DFT results

V$_{4}$W$_{2}$Al$_{3}$C$_{3}$ in #15 was studied in r²SCAN, where its mean interband ε2 from 800 to 2500 nm equals 24.
Sc$_{6}$As$_{2}$Te$_{3}$S in #12 was studied in r²SCAN, where its mean interband ε2 from 800 to 2500 nm equals 11.
MoZn$_{3}$ in #65 was studied in r²SCAN, where its mean interband ε2 from 800 to 2500 nm equals 36.
Within r²SCAN, CoPd$_{2}$S$_{4}$ in #74 is found to have a mean interband ε2 from 800 to 2500 nm of 22.
Zr$_{2}$Ni$_{2}$Ge in #127 was studied in r²SCAN, where its mean interband ε2 from 800 to 2500 nm equals 38.
Within r²SCAN, YSc3Ga4 in P4/mmm is found to have a mean interband ε2 from 800 to 2500 nm of 28.
Within r²SCAN, Ru$_{3}$Ir in #59 is found to have a mean interband ε2 from 800 to 2500 nm of 39.
Within r²SCAN, Zr$_{4}$InN$_{2}$ in #63 is found to have a mean interband ε2 from 800 to 2500 nm of 33.
Within r²SCAN, HfZrGeC in #187 is found to have a mean interband ε2 from 800 to 2500 nm of 22.
Within r²SCAN, PtAg$_{4}$Zn$_{5}$ in #123 is found to have a mean interband ε2 from 800 to 2500 nm of 20.
Within r²SCAN, Ta$_{4}$WMn$_{5}$ in #123 is found to have a mean interband ε2 from 800 to 2500 nm of 19.
Ba$_{5}$Al$_{5}$Ge in #187 was studied in r²SCAN, where its mean interband ε2 from 800 to 2500 nm equals 23.